r²SCAN predicts that La2Ni4IrGe3 [P-4m2] has a La 5d PDOS per atom integrated over occupied states of 2.3, a lanthanum 5d band centre (filled states only, Fermi level at zero) of -2.86 eV, a La 4f PDOS per atom integrated over occupied states of 0.2, a lanthanum 4f band centre (filled states only, Fermi level at zero) of -2.00 eV, a Ni 3d PDOS per atom integrated over occupied states of 8.8 and a nickel 3d band centre (filled states only, Fermi level at zero) of -2.06 eV.
r²SCAN predicts that Ce2NiPdGe4 [Amm2, no. 38] has a Pd 4d PDOS per atom integrated over occupied states of 9.2, a palladium 4d band centre (filled states only, Fermi level at zero) of -4.05 eV, a Ge 4s PDOS per atom integrated over occupied states of 1.4, a germanium 4s band centre (filled states only, Fermi level at zero) of -8.89 eV, a Ge 4p PDOS per atom integrated over occupied states of 2.8 and a germanium 4p band centre (filled states only, Fermi level at zero) of -3.16 eV.
r2SCAN+U predicts that Li2ScPuO6 [R3, no. 146] has an O 2p PDOS per atom integrated over occupied states of 4.7 and a barycentre of the filled part of the O 2p band referenced to the valence band edge Ev of -2.01 eV.
r²SCAN gives SrAuGa3 [Cmcm, no. 63] an Au 5d PDOS per atom integrated over occupied states of 9.6, a gold 5d band centre (filled states only, Fermi level at zero) of -5.23 eV, a Ga 4s PDOS per atom integrated over occupied states of 1.2, a gallium 4s band centre (filled states only, Fermi level at zero) of -6.32 eV, a Ga 4p PDOS per atom integrated over occupied states of 2.3 and a gallium 4p band centre (filled states only, Fermi level at zero) of -3.28 eV.
r²SCAN gives TaFeRhZn [F-43m, no. 216] a Zn 3d PDOS per atom integrated over occupied states of 9.9 and a zinc 3d band centre (filled states only, Fermi level at zero) of -7.18 eV.
r²SCAN predicts that Y2Pt3AgSn4 [P-4m2, no. 115] has a Sn 5s PDOS per atom integrated over occupied states of 1.4, a tin 5s band centre (filled states only, Fermi level at zero) of -8.19 eV, a Sn 5p PDOS per atom integrated over occupied states of 2.9 and a tin 5p band centre (filled states only, Fermi level at zero) of -3.57 eV.
r2SCAN+U gives K2UI2Br4 [C2/m, no. 12] a K 3p PDOS per atom integrated over occupied states of 6.0, a barycentre of the filled part of the K 3p band referenced to the valence band edge Ev of -12.98 eV, a U 6d PDOS per atom integrated over occupied states of 2.3, a U 5f PDOS per atom integrated over occupied states of 2.8, a barycentre of the filled part of the U 5f band referenced to the valence band edge Ev of -0.68 eV and an I 5p PDOS per atom integrated over occupied states of 5.4.
r²SCAN gives SrYNi2Si4 [Amm2] an Y 4d PDOS per atom integrated over occupied states of 2.2, an yttrium 4d band centre (filled states only, Fermi level at zero) of -2.83 eV, a Ni 3d PDOS per atom integrated over occupied states of 8.9, a nickel 3d band centre (filled states only, Fermi level at zero) of -2.44 eV, a Si 3p PDOS per atom integrated over occupied states of 3.1 and a silicon 3p band centre (filled states only, Fermi level at zero) of -3.36 eV.
r²SCAN gives Sr2ZrIrO6 [I4/m, no. 87] a Zr 4d PDOS per atom integrated over occupied states of 2.0, a zirconium 4d band centre (filled states only, Fermi level at zero) of -4.87 eV, an Ir 5d PDOS per atom integrated over occupied states of 6.7, an iridium 5d band centre (filled states only, Fermi level at zero) of -3.71 eV, an O 2p PDOS per atom integrated over occupied states of 5.1 and an oxygen 2p band centre (filled states only, Fermi level at zero) of -4.12 eV.
r2SCAN+rVV10 gives Na2Cd3Br8 [C2/m, no. 12] a Cd 4d PDOS per atom integrated over occupied states of 10, a barycentre of the filled part of the Cd 4d band referenced to the valence band edge Ev of -6.96 eV, a Br 4p PDOS per atom integrated over occupied states of 5.7 and a barycentre of the filled part of the Br 4p band referenced to the valence band edge Ev of -1.24 eV.
r²SCAN predicts that LaAu3Bi [Cmcm, no. 63] has a La 5d PDOS per atom integrated over occupied states of 2.1, a lanthanum 5d band centre (filled states only, Fermi level at zero) of -2.79 eV, a La 4f PDOS per atom integrated over occupied states of 0.2, a lanthanum 4f band centre (filled states only, Fermi level at zero) of -2.19 eV, an Au 5d PDOS per atom integrated over occupied states of 9.6 and a gold 5d band centre (filled states only, Fermi level at zero) of -4.65 eV.
r²SCAN predicts that K3LiAs2O7 [C2221, no. 20] has a K 3p PDOS per atom integrated over occupied states of 6.0, a barycentre of the filled part of the K 3p band referenced to the valence band edge Ev of -11.02 eV, an As 4s PDOS per atom integrated over occupied states of 0.5, a barycentre of the filled part of the As 4s band referenced to the valence band edge Ev of -7.64 eV, an As 4p PDOS per atom integrated over occupied states of 1.2 and a barycentre of the filled part of the As 4p band referenced to the valence band edge Ev of -3.91 eV.
r²SCAN gives LaPd4B [P6/mmm] a La 5d PDOS per atom integrated over occupied states of 1.9, a lanthanum 5d band centre (filled states only, Fermi level at zero) of -3.10 eV, a La 4f PDOS per atom integrated over occupied states of 0.2, a lanthanum 4f band centre (filled states only, Fermi level at zero) of -2.57 eV, a Pd 4d PDOS per atom integrated over occupied states of 9.2 and a palladium 4d band centre (filled states only, Fermi level at zero) of -3.42 eV.
r²SCAN gives Cu2ZnSnSe3S [P1] a Cu 3d PDOS per atom integrated over occupied states of 9.8, a barycentre of the filled part of the Cu 3d band referenced to the valence band edge Ev of -1.91 eV, a Zn 3d PDOS per atom integrated over occupied states of 10, a barycentre of the filled part of the Zn 3d band referenced to the valence band edge Ev of -7.39 eV, a Sn 5s PDOS per atom integrated over occupied states of 1.3 and a barycentre of the filled part of the Sn 5s band referenced to the valence band edge Ev of -8.70 eV.
r²SCAN predicts that Co2Sn3 [R-3c, no. 167] has a Co 3d PDOS per atom integrated over occupied states of 8.0, a cobalt 3d band centre (filled states only, Fermi level at zero) of -1.79 eV, a Sn 5s PDOS per atom integrated over occupied states of 1.6, a tin 5s band centre (filled states only, Fermi level at zero) of -7.23 eV, a Sn 5p PDOS per atom integrated over occupied states of 2.6 and a tin 5p band centre (filled states only, Fermi level at zero) of -3.12 eV.
r2SCAN+rVV10 predicts that BaAg4Sb3 [P4/mmm, no. 123] has a Sb 5p PDOS per atom integrated over occupied states of 4.1 and an antimony 5p band centre (filled states only, Fermi level at zero) of -3.10 eV.
r²SCAN gives YCu2P2 [P-3m1] an Y 4d PDOS per atom integrated over occupied states of 2.2, a Cu 3d PDOS per atom integrated over occupied states of 9.7, a copper 3d band centre (filled states only, Fermi level at zero) of -3.09 eV, a P 3p PDOS per atom integrated over occupied states of 4.1 and a phosphorus 3p band centre (filled states only, Fermi level at zero) of -3.27 eV.
r2SCAN+rVV10 predicts that CsAuAl2Br8 [R-3, no. 148] has a Cs 5p PDOS per atom integrated over occupied states of 6.0, a barycentre of the filled part of the Cs 5p band referenced to the valence band edge Ev of -7.48 eV, an Au 5d PDOS per atom integrated over occupied states of 9.9, a barycentre of the filled part of the Au 5d band referenced to the valence band edge Ev of -1.66 eV, an Al 3p PDOS per atom integrated over occupied states of 1.6 and a Br 4p PDOS per atom integrated over occupied states of 5.4.
r²SCAN gives Sr2Pd3PtSn4 [P-4m2, no. 115] a Pd 4d PDOS per atom integrated over occupied states of 9.4, a palladium 4d band centre (filled states only, Fermi level at zero) of -3.28 eV, a Pt 5d PDOS per atom integrated over occupied states of 9.1, a platinum 5d band centre (filled states only, Fermi level at zero) of -3.32 eV, a Sn 5s PDOS per atom integrated over occupied states of 1.5 and a tin 5s band centre (filled states only, Fermi level at zero) of -7.56 eV.
r2SCAN+rVV10 predicts that Cd3In2Se3S3 [R3, no. 146] has a Cd 4d PDOS per atom integrated over occupied states of 10, a barycentre of the filled part of the Cd 4d band referenced to the valence band edge Ev of -7.75 eV, an In 5s PDOS per atom integrated over occupied states of 1.0, a barycentre of the filled part of the In 5s band referenced to the valence band edge Ev of -6.37 eV, an In 5p PDOS per atom integrated over occupied states of 1.5 and a Se 4p PDOS per atom integrated over occupied states of 5.0.
r2SCAN+rVV10 predicts that C6H16Ag2Cl4N2 [P21/c] has a H 1s PDOS per atom integrated over occupied states of 0.6, a barycentre of the filled part of the H 1s band referenced to the valence band edge Ev of -5.82 eV, a Cl 3p PDOS per atom integrated over occupied states of 5.7 and a barycentre of the filled part of the Cl 3p band referenced to the valence band edge Ev of -2.18 eV.
r2SCAN+rVV10 gives Na3Ca2TaSe6 [C2/m, no. 12] a Ta 5d PDOS per atom integrated over occupied states of 3.4, a Se 4p PDOS per atom integrated over occupied states of 5.0 and a barycentre of the filled part of the Se 4p band referenced to the valence band edge Ev of -1.84 eV.
r2SCAN+rVV10 predicts that C14H16F3NO2 [P-1, no. 2] has a N 2p PDOS per atom integrated over occupied states of 3.7, a barycentre of the filled part of the N 2p band referenced to the valence band edge Ev of -6.85 eV, a F 2p PDOS per atom integrated over occupied states of 5.1 and a barycentre of the filled part of the F 2p band referenced to the valence band edge Ev of -5.74 eV.
r2SCAN+rVV10 predicts that C11H11I2N5O4 [C2/c] has a N 2p PDOS per atom integrated over occupied states of 3.3, a barycentre of the filled part of the N 2p band referenced to the valence band edge Ev of -4.71 eV, an I 5p PDOS per atom integrated over occupied states of 4.7 and a barycentre of the filled part of the I 5p band referenced to the valence band edge Ev of -1.49 eV.
r²SCAN predicts that YIrIn5 [P4/mmm, no. 123] has an Y 4d PDOS per atom integrated over occupied states of 2.4, an yttrium 4d band centre (filled states only, Fermi level at zero) of -2.49 eV, an Ir 5d PDOS per atom integrated over occupied states of 8.2, an iridium 5d band centre (filled states only, Fermi level at zero) of -2.75 eV, an In 5s PDOS per atom integrated over occupied states of 1.1 and an indium 5s band centre (filled states only, Fermi level at zero) of -6.03 eV.
r2SCAN+rVV10 predicts that CdC10N2H8Br2 [Cmmm] has a N 2p PDOS per atom integrated over occupied states of 3.6, a barycentre of the filled part of the N 2p band referenced to the valence band edge Ev of -4.55 eV, a H 1s PDOS per atom integrated over occupied states of 0.7, a barycentre of the filled part of the H 1s band referenced to the valence band edge Ev of -6.12 eV, a Cd 4d PDOS per atom integrated over occupied states of 10 and a barycentre of the filled part of the Cd 4d band referenced to the valence band edge Ev of -6.82 eV.
r²SCAN gives CrAs2F [C2] a F 2p PDOS per atom integrated over occupied states of 5.6 and a fluorine 2p band centre (filled states only, Fermi level at zero) of -6.80 eV.
r2SCAN+rVV10 predicts that Na2InAcI6 [R3, no. 146] has an I 5p PDOS per atom integrated over occupied states of 5.4 and a barycentre of the filled part of the I 5p band referenced to the valence band edge Ev of -1.86 eV.
r²SCAN gives MnPd8Sn2 [Immm, no. 71] a Mn 3d PDOS per atom integrated over occupied states of 5.4, a manganese 3d band centre (filled states only, Fermi level at zero) of -3.05 eV, a Pd 4d PDOS per atom integrated over occupied states of 9.4, a palladium 4d band centre (filled states only, Fermi level at zero) of -2.78 eV, a Sn 5s PDOS per atom integrated over occupied states of 1.3 and a tin 5s band centre (filled states only, Fermi level at zero) of -8.10 eV.
r²SCAN predicts that Y3NbN4 [Cmmm, no. 65] has an Y 4d PDOS per atom integrated over occupied states of 1.6, an yttrium 4d band centre (filled states only, Fermi level at zero) of -3.86 eV, a Nb 4d PDOS per atom integrated over occupied states of 3.2, a niobium 4d band centre (filled states only, Fermi level at zero) of -3.84 eV, a N 2p PDOS per atom integrated over occupied states of 4.1 and a nitrogen 2p band centre (filled states only, Fermi level at zero) of -4.10 eV.
r²SCAN gives Mg16Al12S [R3m] an Al 3p PDOS per atom integrated over occupied states of 3.0, an aluminum 3p band centre (filled states only, Fermi level at zero) of -3.12 eV, a S 3p PDOS per atom integrated over occupied states of 5.1 and a sulfur 3p band centre (filled states only, Fermi level at zero) of -3.46 eV.
r2SCAN+rVV10 gives Cs3Zr2P5S18 [Cc] a Cs 5p PDOS per atom integrated over occupied states of 6.0, a barycentre of the filled part of the Cs 5p band referenced to the valence band edge Ev of -7.25 eV, a Zr 4d PDOS per atom integrated over occupied states of 2.6, a P 3p PDOS per atom integrated over occupied states of 2.8, a S 3p PDOS per atom integrated over occupied states of 4.6 and a barycentre of the filled part of the S 3p band referenced to the valence band edge Ev of -2.16 eV.